Sc2CoZn in Cmcm
functional: r²SCAN + SOC
orbital moments (spins along c, Co): 0.052 μB
orbital moments (spins along b, Co): 0.051 μB

Co2Rh9Ir intermetallic in P4/mmm
functional: r²SCAN + SOC
orbital moments (spins along c, Co): 0.067 μB
orbital moments (spins along a, Co): 0.076 μB

VRh2Pt6 in C2/m
functional: r²SCAN + SOC
orbital moments (spins along b, V): 0.029 μB

TlCu2O2(SeO4)2 in C2/m
functional: r²SCAN + SOC
orbital moments (spins along [0.94 0 1], Cu): 0.004 μB
orbital moments (spins along b, Cu): 0.003 μB

Ba2Cu2RhO6 (barium copper rhodium oxide) in C2/m
functional: r²SCAN + SOC
orbital moments (spins along b, Cu): 0.024 μB
orbital moments (spins along b, Rh): 0.051 μB
orbital moments (spins along [−0.28 0 1], Cu): 0.050 μB
orbital moments (spins along [−0.28 0 1], Rh): 0.002 μB

Hf6MnSi2 (hafnium manganese silicide) in P-62m
functional: r²SCAN + SOC
orbital moments (spins along c, Mn): -0.046 μB
orbital moments (spins along a, Mn): -0.045 μB

Cu(SO4)2 in C2/m
functional: r²SCAN + SOC
orbital moments (spins along [−0.39 0 1], Cu): 0.007 μB
orbital moments (spins along b, Cu): 0.044 μB

Co8Si (cobalt silicide) in I4/mmm
functional: r²SCAN + SOC
orbital moments (spins along a, Si): -0.002 μB

L12 Pd3Au in Pm-3m
functional: r²SCAN + SOC
orbital moments (spins along a, Pd): 0.027 μB

WFeNiIr intermetallic in I-4m2
functional: r²SCAN + SOC
orbital moments (spins along c, Fe): 0.099 μB
orbital moments (spins along c, Ir): 0.026 μB
orbital moments (spins along a, Fe): 0.080 μB

Mn2RuN (manganese ruthenium nitride) in R3m
functional: r²SCAN + SOC
orbital moments (spins along [1 0.50 −0.02], N): -0.002 μB

BaMnO2Se in Cmcm
functional: r²SCAN + SOC
orbital moments (spins along a, Mn): 0.004 μB
orbital moments (spins along a, O): 0.002 μB
orbital moments (spins along a, Se): 0.020 μB

Ti3VTe8 (titanium vanadium telluride) in R-3m
functional: r²SCAN + SOC
orbital moments (spins along c, V): -0.046 μB

LaCoNiAs2 (lanthanum cobalt nickel arsenide) in P4/nmm
functional: r²SCAN + SOC
orbital moments (spins along c, Co): 0.053 μB
orbital moments (spins along c, Ni): 0.000 μB
orbital moments (spins along a, Co): 0.051 μB
orbital moments (spins along a, Ni): 0.002 μB

LaNi4Pd8 intermetallic in I4/mmm
functional: r²SCAN + SOC
orbital moments (spins along c, Ni): 0.062 μB
orbital moments (spins along a, La): -0.002 μB
orbital moments (spins along a, Ni): 0.065 μB

CrOF in Pmmn
functional: r²SCAN + SOC
orbital moments (spins along b, Cr): -0.025 μB
orbital moments (spins along a, Cr): -0.024 μB

ScCrC2 (scandium chromium carbide) in P6_3/mmc
functional: r²SCAN + SOC
orbital moments (spins along a, Cr): -0.009 μB
orbital moments (spins along c, Cr): -0.019 μB

SrVF4 in C2/c
functional: r²SCAN + SOC
orbital moments (spins along b, V): -0.029 μB

MoCrRh6 in P4/mmm
functional: r²SCAN + SOC
orbital moments (spins along c, Mo): -0.005 μB

LaCr(AsO4)2 in P-3m1
functional: r²SCAN + SOC
orbital moments (spins along a, Cr): -0.030 μB

CrCo2Ni6 intermetallic in Fmmm
functional: r²SCAN + SOC
orbital moments (spins along c, Cr): -0.004 μB
orbital moments (spins along c, Co): 0.077 μB
orbital moments (spins along b, Co): 0.069 μB

ScCo3Ru3P4 in P-6m2
functional: r²SCAN + SOC
orbital moments (spins along a, Ru): -0.005 μB

ScCo4P2 (scandium cobalt phosphide) in P4_2/mnm
functional: r²SCAN + SOC
orbital moments (spins along c, Co): 0.039 μB
orbital moments (spins along a, Co): 0.038 μB

VCoRhGe (vanadium cobalt rhodium germanide) in I-4m2
functional: r²SCAN + SOC
orbital moments (spins along c, V): 0.006 μB
orbital moments (spins along c, Rh): 0.005 μB
orbital moments (spins along a, V): 0.005 μB
orbital moments (spins along a, Rh): 0.005 μB